Computed values

SevenNet-l3i5 (machine-learned potential) gives Zr substituting for Sc (6-fold site) in Sc7Cl12 (R-3) (1 in 14) a substitution energy of 1.3 eV. OFR2 gives a substitutional Sn impurity at the Ga site (Sn_Ga) (site 2 of 2) in AlAs₅B₂Ga₂ (R3m, No. 160) (substituted fraction x = 1/6) (remark: doubtful: it includes the strain energy of another functional's geometry) a substitution energy of 1.8 eV.